Computed values

GGA-PBEsol gives rutile SnO<sub>2</sub> in P4<sub>2</sub>/mnm, #136 (+1.5% uniaxial strain along [001]) an energy relative to the unstrained structure of 2.410 meV atom⁻¹ and an axial stress under uniaxial loading (tensile positive) of 4.275 GPa.
PBE+D3(BJ) gives a nanosheet of 1T-SnSe<sub>2</sub> (4 layers) a cleavage energy E<sub>cl</sub> of 0.38 J/m^2.
Measurements on AgCl (Fm-3m) find a surface electron affinity of 3 eV. rSCAN gives the (10-10) surface of AgCl in P63mc (3.6 Å film) a surface electron affinity (EA) of 3.55 eV.
GGA-PBEsol predicts that Ta<sub>3</sub>NbC<sub>4</sub> in P4/mmm, #123 (remark: without LO-TO splitting) has a highest phonon wavenumber at q = 0 (without LO–TO splitting) of 656 cm^-1.
r2SCAN meta-GGA predicts that WTiC<sub>2</sub> in P-4m2, #115 has a formation energy from the elements of -0.08 eV per atom.
HSE06, on r²SCAN's cells predicts that CsBaSb in Pnma, #62 has a HSE06 bandgap pressure coefficient dE_g/dP of 164.3 meV per GPa.
MACE-MPA-0 (machine-learned potential) predicts that Au<sub>Ta</sub> in bcc Ta (1 in 32) has an energy of substitution of -0.34 eV.
PBEsol+DMFT at 600 K predicts that Li2FeTe2 in Ibam (double counting: following, kelvin: 600) has a magnetic-ion contribution to the states at the poorer edge of that gap of 68 %.
PET-OMAD-S (machine-learned potential) gives GaBAs2 in R3m a K<sub>0</sub> of 88 GPa.
PBEsol+DMFT at 600 K, paramagnetic gives Ca2CuNiN2 in P42/mnm (double counting: following, kelvin: 600) a band gap of the paramagnetic state from DMFT of 0.3 eV, a largest PM-state long-lived site magnetic moment along one axis calculated with DMFT of 0.8 μB and a largest equal-time local moment along one axis in DMFT of 1.07 μB.
r²SCAN+rVV10, from the optical spectrum predicts that LiSrPo<sub>3</sub> in C222<sub>1</sub>, #20 has an ω<sub>p</sub>,intra of 4.92 eV.
HSE03 predicts that Ta3NbC2 in P3m1 has a calculated band gap E<sub>g</sub> of 0.00 eV.